[r2SCAN+U] Fe2GeO5 in Cmcm: hole effective mass along a = 1.5 m_e, hole effective mass along the b axis = 3.7 m_e, m_h* along c = 8.3 m_e
[SevenNet-l3i5+D3(BJ) (machine-learned potential)] TiCu₂K₂Se₄ in C222: lowest Γ-point phonon frequency excluding acoustic modes (imaginary reported as negative) = 51.62 cm^-1
[r2SCAN+rVV10] Sn₂Zn₂As₃P in P222₁: formation enthalpy = -0.2 eV/atom
[r2SCAN] AlSc₂YN in P4/mmm: 400–700 nm absorption cross section per volume of a sphere in water in the small-particle limit = 14 μm²/μm³, 700–1350 nm absorption cross section per volume of a sphere in water in the small-particle limit = 2.7 μm²/μm³
[r2SCAN+rVV10 with HSE06 band edges] Rb3GePSe7 in P-1, As on Se's site, site 2i at 0.04 0.93 0.69, in the growth that favours it most: energy of formation for net charge +1 with the electron chemical potential at the VBM = 0.43 eV, energy of formation for net charge 0 with the electron chemical potential at the VBM = 1.05 eV, energy of formation for net charge -1 with the electron chemical potential at the VBM = 2.27 eV
[r2SCAN+rVV10] ScLaTe₃ in Pnma, at 300 kelvin: lattice thermal conductivity = 1.2 W m⁻¹ K⁻¹, isotope-pure lattice thermal conductivity (LTC) = 1.2 W m⁻¹ K⁻¹, phonon thermal conductivity κ_ph in grains of size 100 nm = 0.94 W m⁻¹ K⁻¹, phonon thermal diffusivity = 0.93 mm²/s, volumetric specific heat at constant volume = 1.27 MJ/(m³ K), heat-capacity-weighted relative anharmonic linewidth (% of phonon frequency) = 2.0
[HSE06 with spin–orbit coupling] In6S7 in P21/m: undoped Seebeck coefficient at 600 K = -82 μV K⁻¹, undoped Seebeck coefficient at 900 K = -92 μV K⁻¹
[PBEsol] ivsite (Na₃HS₂O₈), P at the O position (site 2 of 8), 1 out of 32 (remark: doubtful: the cell isn't fully relaxed): net μ_spin per cell = 1 μ_B, maximum local spin moment = 0.121 μ_B
[r2SCAN+rVV10 with HSE06 band edges] Ba₂ZnBi₂(010) covered by Al(111) (remark: this method failed a lab check: a barrier's change between two metals on one substrate): Schottky barrier to the conduction band = 0.213 eV, Schottky barrier to the valence band = -0.181 eV
[r2SCAN] Al₂PtPd₂ in Cmc2₁: imaginary part of the dielectric constant due to interband transitions at 0.5 eV = 75, imaginary part of the dielectric constant due to interband transitions at 0.75 eV = 46, imaginary part of the dielectric constant due to interband transitions at 1 eV = 30, imaginary part of the dielectric constant due to interband transitions at 1.25 eV = 24, imaginary part of the dielectric constant due to interband transitions at 1.5 eV = 22, imaginary part of the dielectric constant due to interband transitions at 2 eV = 16
[r2SCAN+U] Magnéli phase V₅O₉: imaginary part of the dielectric constant due to interband transitions at 3 eV = 1.6, imaginary part of the dielectric constant due to interband transitions at 5 eV = 5.7
[r2SCAN and HSE06] Pt₂CuCa₇O₁₂ in C2 (remark: signs depend on the cell's orientation): piezo coefficient d14 = -1.2 pC/N, piezo coefficient d16 = -3.3 pC/N, piezo coefficient d21 = 0.9 pC/N, piezo coefficient d22 = -3.1 pC/N, piezo coefficient d23 = -0.3 pC/N, piezo coefficient d25 = -2.4 pC/N
[r2SCAN] Rb₃HoP₂O₈ in P-3m1 (remark: 4f levels left out): energy above the ground-state hull = 0.0 meV atom⁻¹, theoretical density = 4.49 g/cm3
[r2SCAN+U shifted to the HSE06 gap] CoS₂O₈ in P1: calculated excess of the optical onset over the energy gap = 0.00 eV, direct-transition absorption onset at α = 10 × 10⁴ cm⁻¹ = 1.15 eV, direct-transition absorption coefficient α(589 nm) = 18 per μm, maximum theoretical PV efficiency for a 0.5-micrometer-thick absorber (direct absorption only) = 33.3 %
[r2SCAN] SrMg2Ga2N4 in Cm: volume = 13 Å^3/atom
[r2SCAN+U] FeBeF₅ in Pnma: net spin moment = 0.0 μ_B/atom
[PBEsol] CuCdLa₂Si₂ in P-6m2 (remark: without LO-TO splitting): highest phonon wavenumber at q = 0 (without LO–TO splitting) = 336 cm^-1
[r2SCAN] BiNbO4 in P-1, (011) surface, ending in O over O and O, from the bulk band edges: surface EA = 4.5 eV
[r2SCAN+rVV10] Bi₂AgTeS₃ in R-3m: silver 4d occupation number per atom = 9.8, mean energy of the filled silver 4d states measured from the Fermi level = -3.58 eV, bismuth 6s occupation number per atom = 1.9, mean energy of the filled bismuth 6s states measured from the Fermi level = -10.30 eV, bismuth 6p occupation number per atom = 2.3, tellurium 5s occupation number per atom = 1.9
[r2SCAN] BaSrPd4Si2 in P-6m2: plasma frequency = 5.82 eV, root-mean-square Fermi velocity = 7.48 ×10⁵ m/s, ρ_0 × λ = 11.8 ×10⁻¹⁶ Ω m², lowest free-carrier plasma energy = 0.93 eV, maximum Drude plasma frequency = 7.10 eV, product of bulk resistivity and mean free path (ρ_0λ) along the optimal axis = 8.03 ×10⁻¹⁶ Ω m²
[r2SCAN] Ni₂LaSi in Cmcm: formation enthalpy = -0.6 eV/atom
[r2SCAN] Zn₅TaZr₄ in P4/mmm: plasma frequency = 1.81 eV, root-mean-square Fermi velocity = 3.11 ×10⁵ m/s, ρ_0 × λ = 50.1 ×10⁻¹⁶ Ω m², lowest free-carrier plasma energy = 1.75 eV, maximum Drude plasma frequency = 1.92 eV, product of bulk resistivity and mean free path (ρ_0λ) along the optimal axis = 45.9 ×10⁻¹⁶ Ω m²
[HSE06 with spin–orbit coupling] InSrAsO in P6₃mc, positive charge carriers (holes): maximum power factor divided by relaxation time at 300 K = 6.1 ×10¹⁰ W/(m K² s), maximum power factor divided by relaxation time at 600 K = 20 ×10¹⁰ W/(m K² s), maximum power factor divided by relaxation time at 900 K = 36 ×10¹⁰ W/(m K² s)
[r2SCAN+rVV10] C2H10Co2F4N2O6P2 in C2/c: hole DOS mass m_dh = 16 m_e, effective density of states at the valence band edge at 300 K = 1.6e+21 cm^-3, VB1–VB2 splitting in the spin channel of the VBM = 0.00 eV
[PBEsol] Hf2Ta3N4 in P-3m1: elastic stiffness c33 = 470.2 GPa, elastic stiffness c44 = 127.6 GPa, isotropic Poisson ratio (VRH) = 0.316, longitudinal wave speed c_L in a polycrystal = 5.601 km/s, polycrystalline transverse sound velocity = 2.906 km/s, Θ_D (elastic) = 425.6 K
[TPSS] HgCd₃Mg₂S₆ in P3m1: calculated lowest direct band-gap energy E_dir = 1.108 eV
[r2SCAN+rVV10] film of BaCu₂O₂(001) on Ba₂ZnO₃(001), lattice match 2: work of separation W_sep = 1.53 J m-2, shortest nearest-neighbour distance across the interface = 1.92 angstrom, dipole-induced potential shift at the interface = 0.396 eV
[r2SCAN+rVV10] CsMnP in P4/nmm: sliding energy barrier = 6.70 meV/Å^2, interlayer sliding barrier (at the harder gap if there are two) = 6.70 meV/Å^2
[PBEsol] InCsO₂ in R-3m: lowest Γ-point phonon frequency excluding acoustic modes (imaginary reported as negative) = 57.84 cm^-1, one-third of the trace of the high-frequency dielectric tensor = 4.633, Tr(κ_L)/3 at 300 K = 5.329 W m⁻¹ K⁻¹, 300 K lattice thermal conductivity (LTC) transverse to the c axis = 6.247 W m⁻¹ K⁻¹, κ_L,c(300 K) = 3.491 W m⁻¹ K⁻¹, isotopically pure lattice thermal conductivity κ_pure at 300 K, averaged over x, y and z = 5.330 W m⁻¹ K⁻¹
[r2SCAN+rVV10] Pu₄KS₈ in C2/m: modulus of the Pu atomic spin moment with SO coupling = 3.99 μ_B, total spin magnetization with SOC = 16.37 μB per formula unit
[r2SCAN+rVV10] film of PrMg(110) on GeSe(001) (remark: this method failed a lab check: work of separation): work of separation W_sep = 1.99 J m-2
[r2SCAN] Ag₂O in P4₂/mnm: frequency of the highest optical mode at Γ in the computed cell = 417.9 cm^-1